* monoclinic Ag$_2$SbCl$_8$ in C2/m: r²SCAN+rVV10 states at Fermi level with spin-orbit coupling 0.15 per eV per atom
* Pt2ZnIn in I4/mmm: r2SCAN states at Fermi level with spin-orbit coupling 0.23 per eV per atom
* tetragonal titanium antimonide Ti$_3$Sb in I4/mcm: r2SCAN states at Fermi level with spin-orbit coupling 0.72 per eV per atom
* Ir2Zn2B in P4/mbm: r2SCAN states at Fermi level with spin-orbit coupling 0.38 per eV per atom, cohesive energy with spin-orbit coupling 4.68 eV/atom
* cubic intermetallic Cu$_2$AgSn in Fm$\bar{3}$m: r2SCAN states at Fermi level with spin-orbit coupling 0.21 per eV per atom
* LaPd2PtGe in I4mm: r2SCAN states at Fermi level with spin-orbit coupling 0.50 per eV per atom
* orthorhombic Ba$_8$Si$_6$Bi in Pbcn: r2SCAN states at Fermi level with spin-orbit coupling 0.10 per eV per atom
* orthorhombic intermetallic Na$_2$Tl in C222$_1$: r2SCAN states at Fermi level with spin-orbit coupling 0.16 per eV per atom
* orthorhombic calcium gold germanide Ca$_3$Au$_7$Ge$_4$ in Imm2: r2SCAN states at Fermi level with spin-orbit coupling 0.35 per eV per atom
* cubic intermetallic ZrCoIrZn in F$\bar{4}$3m: r2SCAN states at Fermi level with spin-orbit coupling 0.34 per eV per atom, cohesive energy with spin-orbit coupling 5.00 eV/atom
* tetragonal intermetallic Ta$_5$Nb$_4$Ru in P4/mmm: r2SCAN states at Fermi level with spin-orbit coupling 1.03 per eV per atom, cohesive energy with spin-orbit coupling 7.02 eV/atom
* trigonal thallium europium sulfide TlEu$_2$S$_3$ in P$\bar{3}$m1: r²SCAN+rVV10 states at Fermi level with spin-orbit coupling 1.21 per eV per atom
* orthorhombic intermetallic Au$_3$ZnGa$_2$ in Pmmn: r2SCAN states at Fermi level with spin-orbit coupling 0.20 per eV per atom
* tetragonal barium bismuth copper oxide Ba$_2$BiCuO$_6$ in I4/mmm: r2SCAN states at Fermi level with spin-orbit coupling 0.05 per eV per atom
* Sc4CoNi2Pt in R-3m: r2SCAN states at Fermi level with spin-orbit coupling 0.45 per eV per atom, cohesive energy with spin-orbit coupling 5.02 eV/atom
* hexagonal strontium copper antimonide SrCuSb in P$\bar{6}$m2: r²SCAN+rVV10 states at Fermi level with spin-orbit coupling 0.21 per eV per atom